Computed values

Ti8PbGe3 [Imm2] by r2SCAN+SOC → calculated bandgap 0.0 eV
Na2C2O4 [P21/c] by DFT-HSE06 → calculated bandgap 5.2 eV
CdSb2 [Pna21] by DFT-HSE06 → calculated bandgap 1.2 eV
CdS [P42/mnm] by PBEsol+SOC → calculated bandgap 1.2 eV [experimental value: CdS (wurtzite, P63mc): band gap = 2.45 eV (direct)]
LaAu2Ge2 [P4/nmm] by DFT-r2SCAN → calculated bandgap 0.0 eV
Ba2ZnAl [R3m] by HISS → calculated bandgap 0.0 eV
YZn2Ge [P4/mmm] by MN12-SX → calculated bandgap 0.0 eV
CdHg3Te4 [I-42m], at 2 GPa by PBEsol+D3 → calculated bandgap 0.0 eV
Fr2AgCl6 [Fm-3m], at 4.5 GPa by DFT-HSE06 → calculated bandgap 0.0 eV
C30H24MnN4O8 [P-1] by DFT-HSE06 → calculated bandgap 2.5 eV
Ni2GeSe3 [P-3m1] by DFT-HSE06 → calculated bandgap 0.0 eV
GaAl4N2P3 [I-4m2], +0.8% biaxial strain in the (001) plane by HISS+SOC → calculated bandgap 1.1 eV
CoZr3Se6 [R-3] by DFT-HSE06 → calculated bandgap 0.0 eV
SnF2 [I4mm] by DFT-r2SCAN → calculated bandgap 3.5 eV
Au3SF2 [Immm] by DFT (LDA) → calculated bandgap 0.0 eV
Hf7W(P2O7)8 [P1] by DFT-HSE06 → calculated bandgap 2.0 eV